{"compound": "BeCd₅S₄Te₂", "space_group": "P3m1", "method": "r²SCAN", "unit cell volume [Å³]": 317.9, "number of formula units Z": 1}
{"compound": "elemental antimony", "space_group": "Im3̄m", "method": "GGA-PBE", "unit cell volume [Å³]": 55.90, "number of atoms in the cell": 2}